When interstitial B in CaB$_2$C$_2$ (I4/mcm) (at the chemical potential limit most favorable to the defect) is calculated with r2SCAN with HSE06 band edges (remark: further charges may be stable), the ΔH$_f$ (E$_F$ = E$_{VBM}$ + E$_g$/2) is 2.55 eV. We ran r2SCAN with spin–orbit coupling on n-type carriers in SbAsS$_3$ (Pnma) and found that its Seebeck coefficient at 600 K and a carrier concentration of 1e+18 cm⁻³ is -628 μV/K, its Seebeck coefficient at 600 K and a carrier concentration of 1e+19 cm⁻³ is -431 μV/K, its Seebeck coefficient at 600 K and a carrier concentration of 1e+20 cm⁻³ is -245 μV/K and its Seebeck coefficient at 600 K and a carrier concentration of 1e+21 cm⁻³ is -99 μV/K. We ran r2SCAN+rVV10 on C$_{26}$H$_{20}$N$_4$O$_{18}$Tb$_2$ (P-1) and found that its shear modulus of elasticity is 8.5 GPa, its modulus of elasticity is 22.7 GPa, its Poisson's ratio σ is 0.34, its ρ$_{calc}$ is 2.38 g/cm3, its B is 21.7 GPa and its universal elastic anisotropy (A$_U$) is 5.2. We ran HSE on Cr$_2$TaSiC$_4$ (P3m1) (4.5 GPa) and found that its net magnetic moment μ is 0.49 μB per atom. When Ni5Ga (C2/m) is calculated with r²SCAN, the Ga-site V$_{zz}$ is -0.74 ×10²¹ V/m², the η$_Q$(Ga) is 0.36, the absolute value of the nuclear quadrupole coupling constant of gallium is 3.04 MHz and the Ga NQR frequency ν$_{NQR}$ (highest line) is 1.55 MHz. When PbAl$_3$B$_4$O$_{12}$ (R32) is calculated with HSE, the largest magnitude of the magnetisation integrated over one Pb-centred atomic sphere is 0.19 μB. We ran r²SCAN on Pt$_3$RuTh$_2$Si$_4$ (P-4m2) and found that its N(E$_F$) is 0.29 per eV per atom. When Se substituting for S in V2CS2 (R-3m) (1 in 14) is calculated with rVV10, the substitution energy is 0.50 eV.